Calculated properties

Formula; Space group; Theory; Result
RhAsSe; P213, No. 198; PET-MAD-S 1.6 (machine-learned potential); "unit cell volume 212.4 Å³; number of atoms in the cell 12; volume per atom 17.70 Å³"
2H-aluminum phosphide; -; r²SCAN; "unit cell volume 81.97 Å³; number of atoms in the cell 4"
Pt2Si; I4/mmm; optB88-vdW; "unit cell volume 96.75 Å³; number of atoms in the cell 6; volume per atom 16.13 Å³"
NaInTeSe; I212121, No. 24; HSEsol; cell volume (16 atoms) 529.1 Å³
SnGeO4; I41md; GGA-PBE; "unit cell volume 267.6 Å³; number of atoms in the cell 24"
NaMo3Se3; P63/m; r2SCAN+rVV10; "unit cell volume 289.8 Å³; number of atoms in the cell 14; volume per atom 20.70 Å³"
Zr2TeSe; Imma, No. 74; r2SCAN+D3(BJ)-ATM; "conventional cell volume 380.4 Å³; number of formula units Z 4"
Rb2NbO3F; I4mm, No. 107; SevenNet-0 (machine-learned potential); "unit-cell volume 242.1 Å³; number of formula units Z 2"